Simulation summary

According to r²SCAN, Y3AlO6 (Cmc21) has an upper-bound estimate of the polarization reversal barrier Eb of 277 meV per atom, an upper limit on the depth of the polar energy well of 258 meV per atom, an upper bound on the ideal switching field of 327 MV/cm and a total-energy difference E(nonpolar reference) − E(polar) of 258 meV per atom.
At the r²SCAN level, AlTaO4 (Pnc2) shows an upper-bound estimate of the polarization reversal barrier Eb of 86.5 meV per atom, an upper limit on the depth of the polar energy well of 86.5 meV per atom and a total-energy difference E(nonpolar reference) − E(polar) of 86.5 meV per atom.
According to r²SCAN+U, FeNbO4 (Pnc2) has an upper-bound estimate of the polarization reversal barrier Eb of 76.1 meV per atom, an upper limit on the depth of the polar energy well of 76.1 meV per atom and a total-energy difference E(nonpolar reference) − E(polar) of 76.1 meV per atom.